Computed values

- CaCoNdO<sub>4</sub> (#63): PBE+U cell volume V 336.0 Å³, number of formula units Z 4
- C2H8BrN (C2/m): PET-MAD-S 1.6+D3(BJ) (machine-learned potential) cell volume V 480.8 Å³, number of atoms in the cell 48, volume per atom 10.02 Å³
- CsI<sub>6</sub>ScSr (#149): rSCAN cell volume V 477.7 Å³, number of formula units Z 1
- C15 Zn<sub>2</sub>Zr (#227): DFT (PBE) cell volume V (24 atoms) 405.5 Å³
- Rb4B4Se5S7 (P1): r2SCAN meta-GGA cell volume V 506.0 Å³, number of formula units Z 1
- Al<sub>2</sub>Co<sub>4</sub>InMn (#139): r2SCAN meta-GGA cell volume V (Z = 2) 201.8 Å³
- K<sub>6</sub>S<sub>4</sub>Zn (#186): PET-OMAD-S (machine-learned potential) cell volume V 616.2 Å³, number of atoms in the cell 22, volume per atom 28.01 Å³
- F<sub>4</sub>MgNaTl (#107): optB88-vdW cell volume V 216.1 Å³, number of atoms in the cell 14
- tantalum dioxyfluoride (#74): r2SCAN meta-GGA cell volume V 243.9 Å³, number of atoms in the cell 16
- CdPb<sub>2</sub>SnTe<sub>4</sub> (#10): r2SCAN meta-GGA cell volume V 259.3 Å³, number of atoms in the cell 8
- calcium azide (#70): r2SCAN meta-GGA cell volume V 736.4 Å³, number of atoms in the cell 56
- F<sub>6</sub>Ga<sub>2</sub>MoNa (#225): HSE06 hybrid DFT cell volume V 624.7 Å³, number of formula units Z 4, volume per atom 15.62 Å³
- HfMo<sub>2</sub>O<sub>6</sub> (#14): r2SCAN meta-GGA cell volume V 819.4 Å³, number of formula units Z 8
- Ge<sub>3</sub>Pd<sub>5</sub>Ru (#38): WC cell volume V (18 atoms) 269.3 Å³
- magnesium thioaluminate (#166): r2SCAN+rVV10 cell volume V (hexagonal axes) 428.3 Å³, number of atoms in the cell 21, volume per atom 20.40 Å³
- Li<sub>5</sub>Sn (#63): r2SCAN meta-GGA cell volume V 429.6 Å³, number of formula units Z 4